Formula, Space group, Functional, Remark, Result
HfNiGa, P-62m, optB88-vdW, -, volume of the conventional unit cell 138.4 Å³; number of formula units Z 3
Al3BAs4, Cm, rev-vdW-DF2, -, cell volume (Z = 2) 332.6 Å³
MgZnSe2, R-3m, DFT-PBEsol, -, volume of the unit cell (hexagonal axes) 231.5 Å³; number of formula units Z 3; volume per atom 19.29 Å³
Co₅Ga₄Ge, P4/mmm, DFT-r2SCAN, doubtful, conventional cell volume 116.8 Å³; number of formula units Z 1